First-principles data

compound; space group; theory; result
Cd4Pt; Im-3m; r2SCAN; "unit cell volume 241.5 Å³; number of formula units Z 2"
CoK6Se4; P63mc; r2SCAN+rVV10; conventional cell volume (22 atoms) 690.1 Å³
CdRbBrCl2; Cmmm; r2SCAN; "unit cell volume 593.8 Å³; number of atoms in the cell 20; volume per atom 29.69 Å³"
Mn21Tm2B6; Fm-3m; PBE; volume of the conventional unit cell (Z = 4) 1249 Å³
ScZn2Ga; P4/mmm; TPSS; "conventional cell volume 64.71 Å³; number of formula units Z 1"
GeSiO4; Cmmm; HSE06; "cell volume V 101.9 Å³; number of atoms in the cell 12"
IrTi2Si2; Immm; vdW-DF2; "unit cell volume (Z = 2) 157.3 Å³; volume per atom 15.73 Å³"
NbW3S4Te4; P3m1; PBE+D3(BJ); conventional cell volume (12 atoms) 248.2 Å³